First-principles data

- SrGeRuO5 [C2/c]: r²SCAN isochoric heat capacity (50 K) 22.4 J/(mol K), isochoric heat capacity (100 K) 63.2 J/(mol K), isochoric heat capacity (200 K) 120.0 J/(mol K), isochoric heat capacity (298 K) 150.4 J/(mol K), isochoric heat capacity (600 K) 183.2 J/(mol K), isochoric heat capacity (1000 K) 193.6 J/(mol K)
- Re8Sc5Si12 [Amm2]: r²SCAN energy above hull 0.0 meV/atom, cohesive energy 6.10 eV/atom, states at Fermi level 0.22 per eV per atom, unenhanced Sommerfeld coefficient 13.2 mJ/(mol K²), density 9.17 g/cm³, formation energy with spin-orbit coupling -0.615 eV/atom